Simulation summary

When ZrPt2Se5Te (Cm) is calculated with SCAN+rVV10, the cell volume (Z = 2) is 436.0 Å³. When HgSe (Pnma) is calculated with LDA, the cell volume is 207.1 Å³ and the number of atoms in the cell is 8. We ran LDA on Ca$_{3}$GeO (Imma, #74) and found that its cell volume is 393.2 Å³ and its number of formula units Z is 4. When Ti$_{2}$CuAl$_{3}$ (P2/m, #10) is calculated with r²SCAN, the cell volume is 90.26 Å³, the number of formula units Z is 1 and the volume per atom is 15.04 Å³. When CaAlSn (P3m1, #156) is calculated with r²SCAN, the cell volume (3 atoms) is 79.89 Å³. We ran GGA-PBEsol on ScInN$_{2}$ (Pmmm, #47) and found that its cell volume (12 atoms) is 142.7 Å³ and its volume per atom is 11.89 Å³. When MgZnSi$_{2}$P$_{4}$ (Pc, #7) is calculated with r2SCAN+rVV10, the cell volume (16 atoms) is 317.1 Å³ and the volume per atom is 19.82 Å³. When Sr2MnSeO6 (I4/m) is calculated with PET-OMat-S (machine-learned potential) (remark: not the ground state), the cell volume is 250.1 Å³ and the number of atoms in the cell is 20. When TlYBeF$_{6}$ (P2$_{1}$/m, #11) is calculated with r²SCAN, the cell volume is 248.6 Å³ and the number of atoms in the cell is 18. When silicon carbide (SiC) (P$\bar{6}$m2, #187) is calculated with GGA-PBE, the cell volume (Z = 1) is 18.25 Å³. When hexagonal diamond Sn (P63/mmc) is calculated with PET-MAD-S 1.6 (machine-learned potential), the cell volume is 142.1 Å³ and the number of atoms in the cell is 4. We ran rSCAN on alpha-molybdenum diboride and found that its cell volume is 26.20 Å³ and its number of atoms in the cell is 3. When CdZnTe2 (R3m) is calculated with MACE-MPA-0 (machine-learned potential), the cell volume (hexagonal axes) is 398.8 Å³ and the number of atoms in the cell is 12. We ran r²SCAN on Fe$_{5}$Co$_{2}$Ni (I4/mmm, #139) and found that its cell volume (Z = 2) is 184.3 Å³. We ran GGA-PBEsol on Na2O (Fm-3m) and found that its cell volume is 169.0 Å³ and its number of atoms in the cell is 12. When η-AuSn4 (Ccce) is calculated with MACE-MPA-0 (machine-learned potential), the cell volume (20 atoms) is 524.1 Å³. We ran mBEEF on BaMgC$_{2}$N$_{4}$ (R$\bar{3}$m, #166) and found that its cell volume (hexagonal axes) is 369.6 Å³, its number of formula units Z is 3 and its volume per atom is 15.40 Å³. When BaHfSe$_{3}$ (Pnma, #62) is calculated with r2SCAN+rVV10, the cell volume (Z = 4) is 541.0 Å³. We ran TM on ZrTi$_{3}$S$_{8}$ (R$\bar{3}$m, #166) and found that its cell volume (hexagonal axes) is 719.1 Å³ and its number of formula units Z is 3. We ran r²SCAN on Rb$_{2}$AgPbF$_{6}$ (Fm$\bar{3}$m, #225) and found that its cell volume is 756.0 Å³ and its number of formula units Z is 4. We ran r²SCAN on SrPd$_{3}$Zn$_{2}$ (P6/mmm, #191) and found that its cell volume is 109.4 Å³ and its number of formula units Z is 1. When TaLuS2 (P-6m2) is calculated with GGA-PBE, the cell volume (4 atoms) is 84.43 Å³. We ran optB88-vdW on Co$_{2}$MnGe (Fm$\bar{3}$m, #225) and found that its cell volume is 187.5 Å³, its number of atoms in the cell is 16 and its volume per atom is 11.72 Å³. When spinel CdCr2O4 (Fd-3m) is calculated with B3LYP, the cell volume (56 atoms) is 653.5 Å³ and the volume per atom is 11.67 Å³. When Ti$_{3}$GaN (Pm$\bar{3}$m, #221) is calculated with vdW-DF3-opt1, the cell volume is 67.50 Å³ and the number of atoms in the cell is 5. When Hf2Ti2BiSb (I4mm) is calculated with LDA, the cell volume (Z = 2) is 236.4 Å³ and the volume per atom is 19.70 Å³. We ran r²SCAN on TbS (Fm-3m) and found that its cell volume is 169.8 Å³ and its number of formula units Z is 4. When CuSi (P63/mmc) is calculated with OFR2, the cell volume (4 atoms) is 66.55 Å³. When ZnAl$_{4}$ (R$\bar{3}$m, #166) is calculated with r²SCAN, the cell volume (hexagonal axes) is 235.1 Å³ and the number of atoms in the cell is 15. We ran r²SCAN on WMnB (P$\bar{6}$2m, #189) and found that its cell volume is 94.95 Å³ and its number of atoms in the cell is 9. We ran r²SCAN on Ir$_{2}$Ga (P2/m, #10) and found that its cell volume is 169.3 Å³ and its number of formula units Z is 4. We ran r²SCAN on RhZn (Pm$\bar{3}$m, #221) and found that its cell volume is 26.60 Å³ and its number of formula units Z is 1.